First-principles data

PET-OMat-S (machine-learned potential) run on Pt3Co [#12], under biaxial strain of +2.4% in the (001) plane finished: lowest optical phonon at the zone centre (negative if imaginary) = 77.14 cm⁻¹
r²SCAN run on AlGa2Ni2 [#164] finished: lowest optical phonon at the zone centre (negative if imaginary) = 150.8 cm⁻¹
GGA-PBEsol run on BiGaCdSe [#160] finished: lowest optical phonon at the zone centre (negative if imaginary) = 32.01 cm⁻¹
GGA-PBEsol run on Li2Ge [#63] finished: lowest optical phonon at the zone centre (negative if imaginary) = 27.67 cm⁻¹
MACE-MPA-0 (machine-learned potential) run on Mg2SnS4 [Cmc21] finished: lowest optical phonon at the zone centre (negative if imaginary) = 34.38 cm⁻¹
r2SCAN+D3(BJ)-ATM run on ZnHOF [#160], relaxed from the Cm phase finished: lowest optical phonon at the zone centre (negative if imaginary) = 165.0 cm⁻¹, mean electronic relative permittivity = 2.582, long-wavelength refractive index (mean over directions) = 1.607, birefringence (extraordinary less ordinary index) = -0.064
r²SCAN run on TiSe2 [#227], cell parameters taken from TiS2 finished: lowest optical phonon at the zone centre (negative if imaginary) = 103.8 cm⁻¹
SevenNet-l3i5 (machine-learned potential) run on YFe2NiGa4 [R-3m] finished: lowest optical phonon at the zone centre (negative if imaginary) = 81.70 cm⁻¹
MACE-MPA-0 (machine-learned potential) run on RuTa5 [#65] finished: lowest optical phonon at the zone centre (negative if imaginary) = 84.74 cm⁻¹
GGA-PBEsol run on Ag2KCsO4 [#5], under biaxial strain of -2% in the (001) plane finished: lowest optical phonon at the zone centre (negative if imaginary) = 58.04 cm⁻¹, mean electronic relative permittivity = 3.946, long-wavelength refractive index (mean over directions) = 1.987
r²SCAN run on ZnCuAgGeTe4 [#82] finished: lowest optical phonon at the zone centre (negative if imaginary) = 41.78 cm⁻¹
SevenNet-0 (machine-learned potential) run on AlKSe2O8 [#12] finished: lowest optical phonon at the zone centre (negative if imaginary) = 61.46 cm⁻¹
MACE-MPA-0 (machine-learned potential) run on ZnCu2SiO4 [#12] finished: lowest optical phonon at the zone centre (negative if imaginary) = 100.6 cm⁻¹
SG4 run on stannite Cu2ZnGeSe4 [I-42m], -3.6% uniaxial strain along [100] finished: lowest optical phonon at the zone centre (negative if imaginary) = 51.08 cm⁻¹
GGA-PBEsol run on Pb2PtRhTi2 [#187] finished: lowest optical phonon at the zone centre (negative if imaginary) = 59.06 cm⁻¹
PET-OMAD-S (machine-learned potential) run on CaSrAsI [#160] finished: lowest optical phonon at the zone centre (negative if imaginary) = 62.58 cm⁻¹, mean lattice thermal conductivity at 300 K = 1.500 W/(m K), lattice thermal conductivity across the c axis at 300 K = 1.742 W/(m K), lattice thermal conductivity along the c axis at 300 K = 1.016 W/(m K), mean lattice thermal conductivity at 300 K with a single isotope of each element = 1.504 W/(m K)